DFT results

Task: estimate the DFT-r2SCAN result for Ca3C3I2 [Cmcm].
Answer: energy above hull 90 meV/atom, cohesive energy 4.74 eV/atom, density 3.80 g/cm³ and formation energy with spin-orbit coupling -0.778 eV/atom

Task: estimate the r2SCAN with HSE06 band edges result for hydrogen in an interstitial position in orthorhombic La2NBr2F [Ibam] (in the growth that favours it most).
Answer: formation energy with Fermi level in mid gap 0.73 eV

Q: What does DFT-r2SCAN give for the (112) tetragonal Hg3Dy2 surface [I4/mmm]?
A: The surface energy is 0.84 J/m2.

Q: What does DFT-r2SCAN give for SrTi2F11 [P-1]?
A: The elastic constant (C11) is 65.1 GPa, the elastic constant (C12) is 17.3 GPa, the elastic constant (C13) is 15.6 GPa, the elastic constant (C22) is 56.5 GPa, the elastic constant (C23) is 23.6 GPa and the elastic constant (C33) is 66.5 GPa.

Task: estimate the DFT-PBEsol result for the neutral carbon self-interstitial in monoclinic SnSi4C2Ge3 [Cm] (30-atom cell).
Answer: density of states within about 0.4 eV of the Fermi level 0.170 states/eV per atom

Q: What does r2SCAN+U give for MnSn2O6 [P42/mnm] (at 300 K)?
A: The cubic forces at classical thermal displacements percent of harmonic is 13, the four phonon percent of heat carrying phonons scattering is 3 and the tunnelling percent of conductivity is 1.

Task: estimate the DFT-r2SCAN result for tetragonal PaLaPbO2 [I4mm].
Answer: field gradient Vzz (Pb) -38.3 ×10²¹ V/m², field gradient's asymmetry (Pb) 0.00, field gradient Vzz (La) -4.15 ×10²¹ V/m², field gradient's asymmetry (La) 0.00, quadrupole coupling size (La) 20.7 MHz and highest NQR line (La) 4.43 MHz

Q: What does DFT-r2SCAN give for hexagonal Pd2FeZr6 [P-62m]?
A: The reflectance (450 nm) is 54 %, the reflectance (550 nm) is 59 %, the reflectance (633 nm) is 60 % and the reflectance (650 nm) is 61 %.